Simulation summary

## Y2MgIn [P4/mmm, tetragonal]
r2SCAN meta-GGA results
imaginary part of the dielectric constant due to interband transitions at 3 eV: 12
imaginary part of the dielectric constant due to interband transitions at 5 eV: 5.1

## Pa2ZnAl3 [P6_3/mmc, hexagonal]
r2SCAN meta-GGA results
density ρ: 8.72 g/cc
energy relative to competing phases: -9 meV/atom
cohesive energy per atom: 4.47 eV/atom
D(E_F): 0.82 per eV per atom